Computed values

| Formula | Symmetry | Theory | Result |
|---|---|---|---|
| AgCdSn | #107 | PET-MAD-S 1.6 (machine-learned potential) | unit-cell volume 130.1 Å³; number of formula units Z 2 |
| Al2GeSiTa8 | #89 | PET-OMat-S (machine-learned potential) | unit-cell volume 203.2 Å³; number of atoms in the cell 12 |
| TlMgZnBO3Br2 | R3 | vdW-DF-cx | unit cell volume (hexagonal axes, 27 atoms) 630.6 Å³ |
| HfRuBr6 | P-31m | r²SCAN+rVV10 | cell volume V 227.4 Å³; number of atoms in the cell 8; volume per atom 28.42 Å³ |
| Ag2Co3Eu | #191 | DFT (PBEsol) | unit cell volume (6 atoms) 96.37 Å³ |
| AuP2PbPd | #63 | DFT (r2SCAN) | unit-cell volume 410.2 Å³; number of atoms in the cell 20 |
| S2Zr | #164 | PBE+D3(BJ) | unit cell volume 65.36 Å³; number of formula units Z 1 |
| YAlN2 | P-4m2 | DFT (PBEsol) | volume of the unit cell 55.46 Å³; number of formula units Z 1 |